{"formula": "BrLiO2", "sg": "No. 138", "xc": "HSE06+D3", "volume of the conventional unit cell (16 atoms) [Å³]": 229.0}
{"formula": "Ga2ScTa", "sg": "No. 31", "xc": "DFT-PBEsol", "volume of the conventional unit cell (Z = 2) [Å³]": 139.4}
{"formula": "Sc4HfN4", "sg": "R-3m", "xc": "DFT (LDA)", "volume of the conventional unit cell (hexagonal axes, 27 atoms) [Å³]": 332.9}
{"formula": "MnO3V", "sg": "No. 161", "xc": "CHGNet 0.3.0 (machine-learned potential)", "volume of the conventional unit cell (hexagonal axes) [Å³]": 323.8, "number of atoms in the cell": 30, "volume per atom [Å³]": 10.79}
{"formula": "Al2As4Mg3", "sg": "No. 111", "xc": "DFT-r2SCAN", "volume of the conventional unit cell [Å³]": 209.2, "number of formula units Z": 1}
{"formula": "AgZr2", "sg": "No. 139", "xc": "PET-MAD-S 1.6 (machine-learned potential)", "volume of the conventional unit cell [Å³]": 128.4, "number of atoms in the cell": 6}
{"formula": "Cu3In", "sg": "No. 139", "xc": "vdW-DF3-opt1", "volume of the conventional unit cell [Å³]": 109.5, "number of formula units Z": 2}
{"formula": "PtTeY2", "sg": "No. 166", "xc": "DFT-HSE06", "volume of the conventional unit cell (hexagonal axes) [Å³]": 324.6, "number of atoms in the cell": 12, "volume per atom [Å³]": 27.05}
{"formula": "ordered Mg0.5Hg1.5OS", "sg": "No. 5", "xc": "DFT-HSE06", "volume of the conventional unit cell [Å³]": 321.0, "number of atoms in the cell": 16}
{"formula": "MoRu6Si6", "sg": "No. 191", "xc": "MACE-MPA-0 (machine-learned potential)", "volume of the conventional unit cell (13 atoms) [Å³]": 182.6}
{"formula": "BaY(PO4)2", "sg": "C2/m", "xc": "DFT-r2SCAN", "volume of the conventional unit cell [Å³]": 381.4, "number of formula units Z": 2}
{"formula": "Na6NBi", "sg": "P-6m2", "xc": "PET-MAD-S 1.6 (machine-learned potential)", "volume of the conventional unit cell (8 atoms) [Å³]": 190.6}
{"formula": "antifluorite Rb2S", "sg": "Fm-3m", "xc": "RPBE", "volume of the conventional unit cell [Å³]": 514.2, "number of formula units Z": 4}
{"formula": "ordered Ga1.5Al0.5NAs", "sg": "No. 8", "xc": "PET-OMAD-S (machine-learned potential)", "volume of the conventional unit cell (16 atoms) [Å³]": 261.8}
{"formula": "GeLaZn", "sg": "No. 194", "xc": "DFT-r2SCAN", "volume of the conventional unit cell [Å³]": 138.9, "number of atoms in the cell": 6}
{"formula": "Cu2LuNaP2", "sg": "No. 164", "xc": "DFT-r2SCAN", "volume of the conventional unit cell (6 atoms) [Å³]": 104.7}
{"formula": "F5H3Lu8O8", "sg": "No. 160", "xc": "SevenNet-l3i5 (machine-learned potential)", "volume of the conventional unit cell (hexagonal axes, 72 atoms) [Å³]": 885.6}
{"formula": "NbSiC2", "sg": "P3m1", "xc": "DFT-PBE", "volume of the conventional unit cell (16 atoms) [Å³]": 198.3}
{"formula": "Sn5C3Ge2", "sg": "R3m", "xc": "PET-OMAD-S (machine-learned potential)", "volume of the conventional unit cell (hexagonal axes, 30 atoms) [Å³]": 608.4}
{"formula": "Ag2SrY", "sg": "No. 123", "xc": "DFT-PBEsol", "volume of the conventional unit cell [Å³]": 102.2, "number of formula units Z": 1, "volume per atom [Å³]": 25.56}
{"formula": "CsNS", "sg": "No. 38", "xc": "PBEsol+D3(BJ)", "volume of the conventional unit cell [Å³]": 137.9, "number of formula units Z": 2}
{"formula": "BiO14Sb7", "sg": "No. 1", "xc": "DFT-PBEsol", "volume of the conventional unit cell [Å³]": 320.0, "number of formula units Z": 1}
{"formula": "KNa2Au3SbP", "sg": "R3m", "xc": "DFT-r2SCAN", "volume of the conventional unit cell (hexagonal axes) [Å³]": 597.7, "number of formula units Z": 3}
{"formula": "γ-CuI", "sg": "No. 216", "xc": "rVV10", "volume of the conventional unit cell [Å³]": 227.0, "number of formula units Z": 4}
{"formula": "Cs2S2Se2SrZn2", "sg": "No. 12", "xc": "PET-OMAD-S+D3(BJ) (machine-learned potential)", "volume of the conventional unit cell (Z = 2) [Å³]": 483.7}
{"formula": "Ag2Gd", "sg": "No. 139", "xc": "revPBE+D3", "volume of the conventional unit cell (6 atoms) [Å³]": 124.8}
{"formula": "GdIr2", "sg": "Fd-3m", "xc": "DFT-PBEsol", "volume of the conventional unit cell (24 atoms) [Å³]": 423.8}
{"formula": "AsMgPPb", "sg": "No. 24", "xc": "DFT-PBEsol", "volume of the conventional unit cell (16 atoms) [Å³]": 440.5}
{"formula": "Co2NiSi6", "sg": "No. 71", "xc": "PET-OMat-S (machine-learned potential)", "volume of the conventional unit cell [Å³]": 231.6, "number of formula units Z": 2}
{"formula": "Fe3Ni4", "sg": "No. 146", "xc": "DFT-r2SCAN", "volume of the conventional unit cell (hexagonal axes, 21 atoms) [Å³]": 234.2}
{"formula": "As2PS3Sc6", "sg": "No. 12", "xc": "PET-MAD-S 1.6 (machine-learned potential)", "volume of the conventional unit cell [Å³]": 452.3, "number of atoms in the cell": 24}
{"formula": "CsNdO2", "sg": "No. 141", "xc": "DFT-PBE", "volume of the conventional unit cell [Å³]": 341.0, "number of formula units Z": 4}